rock-salt germanium monoselenide [No. 225] / BLYP / cell volume 196.4 Å³ / number of formula units Z 4
Th$_3$Si$_2$ [No. 127] / MS2 / cell volume 248.2 Å³ / number of formula units Z 2 / volume per atom 24.82 Å³
Cu$_2$PbO$_2$ [No. 15] / r2SCAN / cell volume (Z = 4) 300.7 Å³
Sc4InAl [Amm2] / MACE-MPA-0 (machine-learned potential) / cell volume 268.5 Å³ / number of formula units Z 2
Ti$_2$Mn$_2$Ru [No. 166] / r2SCAN (remark: doubtful) / cell volume (hexagonal axes) 222.6 Å³ / number of atoms in the cell 15 / volume per atom 14.84 Å³
K$_2$HF [No. 123] / PBEsol+D3 / cell volume 78.17 Å³ / number of atoms in the cell 4 / volume per atom 19.54 Å³
VCo$_3$B$_2$ [No. 191] / HSE06 / cell volume 54.91 Å³ / number of atoms in the cell 6
K2Th2Se5 [Cmc21] / r2SCAN / cell volume (36 atoms) 1221 Å³ / volume per atom 33.92 Å³
NaRhGa [P4/nmm] / r2SCAN / cell volume (6 atoms) 123.4 Å³
rock-salt ZrN [Fm-3m] / PBEsol / cell volume (Z = 4) 94.49 Å³
Ta$_2$NbCN$_2$ [No. 6] / PET-OMat-S (machine-learned potential) / cell volume (Z = 1) 71.02 Å³ / volume per atom 11.84 Å³
CuFe [No. 187] / PBEsol / cell volume 22.41 Å³ / number of formula units Z 1